HSE06 with spin–orbit coupling gives electron transport in potassium dodecahydrododecaborate (K2B12H12) (Fm-3) a Seebeck coefficient at 900 K and a carrier concentration of 1e+18 cm⁻³ of -567 μV/K, a Seebeck coefficient at 900 K and a carrier concentration of 1e+19 cm⁻³ of -370 μV/K and a Seebeck coefficient at 900 K and a carrier concentration of 1e+20 cm⁻³ of -184 μV/K.

DFT (r2SCAN) gives C1 F2 La4 N1 (P2/m) an optical reflectivity R at 450 nm of 17 %, an optical reflectivity R at 550 nm of 22 %, an optical reflectivity R at 633 nm of 35 % and an optical reflectivity R at 650 nm of 37 %.

DFT (r2SCAN) predicts that Pt2CuSn (P4/mmm) has a volume per atom of 16 A^3/atom.

hybrid DFT (HSE06) predicts that Nb6 Ta1 Zn1 (I4/mmm) has an electronic DOS in a window of about ±0.2 eV centered on the Fermi energy of 0.908 states/eV per atom.

AMSET, without screening, in r2SCAN with spin-orbit coupling predicts that ullmannite-type BiIrS (temperature: 600, carriers: electrons, doping: 19) has an n-type carrier mobility at 600 K computed with AMSET of 45 cm2/V·s, an n-type Seebeck coefficient S (10¹⁹ cm⁻³, 600 K, AMSET) of -475 μV/K and a (S²σ)_max (n-type, T = 600 K, AMSET) of 75.6 μW/(cm K²).

r2SCAN with HSE06 band edges gives F on O's site in ZnInGaO4 (R3m) (site 3a at 0 0 0.36, in the growth that favours it most) (remark: further charges may be stable) a formation energy in the +1 charge state with the Fermi level at the valence band maximum of -2.75 eV and a formation energy in the 0 charge state with the Fermi level at the valence band maximum of 0.23 eV.

r2SCAN with spin–orbit coupling predicts that holes in CuMg2InSe4 (Cm) (remark: The undoped crystal's own electrons and holes change the coefficient by 10 μV/K or more up to 10¹⁸ per cm³ at 300 K, up to 10¹⁹ at 600 K and up to 10²⁰ at 900 K, and the second set's often at heavier doping and lower temperature too. Those values, of which some even have their sign reversed, hang on the gap, and on giving electrons and holes the same relaxation time. r2SCAN usually makes a gap too narrow. HSE06 gives these bands a gap of 1.02 eV) has a Seebeck coefficient at 900 K and a carrier concentration of 1e+18 cm⁻³ of -116 μV/K, a Seebeck coefficient at 900 K and a carrier concentration of 1e+19 cm⁻³ of -57 μV/K, a Seebeck coefficient at 900 K and a carrier concentration of 1e+20 cm⁻³ of 261 μV/K and a Seebeck coefficient at 900 K and a carrier concentration of 1e+21 cm⁻³ of 138 μV/K.

r2SCAN+U predicts that F6 Mn2 Zn1 (P4_2/mnm) has a vibrational contribution to the free energy at 50 K of 45 meV/atom, a vibrational contribution to the free energy at 100 K of 43 meV/atom, a vibrational contribution to the free energy at 200 K of 30 meV/atom, a vibrational contribution to the free energy at 298 K of 8 meV/atom, a vibrational contribution to the free energy at 600 K of -101 meV/atom and a vibrational contribution to the free energy at 1000 K of -304 meV/atom.